Computed values

crystal  symmetry  method  remark  result
ZrNH  F-43m, #216  LDA  -  volume of the unit cell (12 atoms) 120.8 Å³
Cu3CoW2Ti2  I4mm, #107  vdW-DF  -  unit cell volume 231.8 Å³; number of formula units Z 2
Cu7NaO4  C2/m, #12  MACE-MPA-0 (machine-learned potential)  -  cell volume (Z = 2) 335.2 Å³
NbSiC2  P6_3mc, #186  PBEsol  -  unit cell volume 97.03 Å³; number of atoms in the cell 8; volume per atom 12.13 Å³
GaNi9Co6  R-3m, #166  r²SCAN  -  conventional cell volume (hexagonal axes, 48 atoms) 516.0 Å³
alpha-titanium aluminum carbide 312  -  r²SCAN  -  cell volume (12 atoms) 152.0 Å³; volume per atom 12.67 Å³
Ta3Mn2Ag  P4/mmm  PET-OMat-S (machine-learned potential)  -  conventional cell volume 93.70 Å³; number of formula units Z 1
PdRh  P-6m2, #187  PET-OMat-S (machine-learned potential)  -  volume of the unit cell 29.40 Å³; number of atoms in the cell 2
MoSb2  Cmc21  r²SCAN  -  cell volume V 261.7 Å³; number of atoms in the cell 12; volume per atom 21.81 Å³
TiTa2C3  I4/mmm, #139  PET-MAD-S 1.6 (machine-learned potential)  -  unit-cell volume 129.9 Å³; number of atoms in the cell 12; volume per atom 10.82 Å³
lithium peroxide (Li2O2)  P4_2/mnm, #136  r²SCAN  -  unit cell volume (Z = 2) 76.88 Å³
CoFeSi  Pnma, #62  PBEsol  -  unit-cell volume 124.0 Å³; number of atoms in the cell 12; volume per atom 10.33 Å³
In2BiSb  P-4m2  PET-OMat-S (machine-learned potential)  -  unit cell volume 153.6 Å³; number of formula units Z 1; volume per atom 38.41 Å³
YCuAs  P63/mmc  LDA  -  conventional cell volume 107.0 Å³; number of atoms in the cell 6
Mn2AsCl  P3m1, #156  PBEsol  not the ground state  unit cell volume 93.02 Å³; number of atoms in the cell 4
Sb4Al4NAs7  R3m, #160  HSE06  -  conventional cell volume (hexagonal axes) 1230 Å³; number of atoms in the cell 48